Compound & Symmetry & Theory & Result \\
\hline
Ba2LaTaSe6 & R-3 & DFT-r2SCAN & volume of the conventional unit cell (hexagonal axes) 926.0 Å³; number of atoms in the cell 30; volume per atom 30.87 Å³ \\
LaYTa2S8 & Cm & PET-OMat-S (machine-learned potential) & volume of the conventional unit cell 573.4 Å³; number of atoms in the cell 24 \\
SiGe & P-3m1 & DFT (LDA) & unit cell volume 83.66 Å³; number of formula units Z 2 \\
MgSiP2 (magnesium silicon phosphide) & Pna21 & DFT-r2SCAN & unit cell volume 334.7 Å³; number of atoms in the cell 16 \\
KGaSnSeS3 & P1 & SevenNet-l3i5 (machine-learned potential) & unit cell volume (7 atoms) 213.2 Å³; volume per atom 30.46 Å³ \\
GdLuGa2Al4 & P4/mmm & DFT-r2SCAN & unit cell volume (Z = 1) 148.2 Å³ \\
V2CGe & P63/mmc & MACE-MPA-0 (machine-learned potential) & unit-cell volume 93.84 Å³; number of formula units Z 2; volume per atom 11.73 Å³ \\
Ti6GaSn2 & P-62m & DFT-r2SCAN & unit-cell volume (Z = 1) 163.4 Å³ \\
Cs3K2AuSb2 & P63/mmc & r2SCAN+rVV10 & conventional cell volume 704.6 Å³; number of formula units Z 2; volume per atom 44.04 Å³ \\
HfPtSi & P63mc & PET-OMat-S (machine-learned potential) & cell volume 102.2 Å³; number of atoms in the cell 6 \\
Zr2GeC & R-3m & DFT-r2SCAN & cell volume (hexagonal axes, Z = 3) 198.5 Å³; volume per atom 16.54 Å³ \\
wurtzite cadmium selenide & P63mc & DFT-PBEsol & volume of the conventional unit cell (4 atoms) 113.0 Å³ \\
SrPb2SnTe4 & P2/m & DFT-r2SCAN & unit cell volume 281.1 Å³; number of formula units Z 1; volume per atom 35.14 Å³ \\
Ca2SCl2 & R-3m & r2SCAN+rVV10 & unit cell volume (hexagonal axes, Z = 3) 383.7 Å³; volume per atom 25.58 Å³ \\
V2WSi5Ge & C2 & DFT-PBEsol & cell volume (18 atoms) 234.9 Å³ \\
Ti5WZn2 & I4/mmm & DFT-r2SCAN & unit cell volume 255.5 Å³; number of atoms in the cell 16 \\
half-Heusler ScNiSb & - & DFT-PBEsol & volume of the conventional unit cell 218.9 Å³; number of atoms in the cell 12 \\
Co4PtNi4 & I4/mmm & DFT-PBEsol & volume of the conventional unit cell 197.4 Å³; number of formula units Z 2 \\
NiHf & P31m & DFT-PBEsol & conventional cell volume (18 atoms) 277.3 Å³ \\
SrCoPdO6 & P312 & DFT-r2SCAN & unit cell volume (Z = 1) 117.5 Å³ \\
Fe4Pt4Pd2MnNi5 & P2/m & DFT-r2SCAN & cell volume 209.8 Å³; number of formula units Z 1 \\
Zr6AuAg & Pm-3 & EAM (force field) & cell volume 180.5 Å³; number of atoms in the cell 8; volume per atom 22.56 Å³ \\
LiCa4GaAs4 & Cm & DFT-r2SCAN & cell volume V 483.2 Å³; number of atoms in the cell 20; volume per atom 24.16 Å³ \\
BONH2 & P21 & HSE06+D3 & cell volume V 82.70 Å³; number of formula units Z 2 \\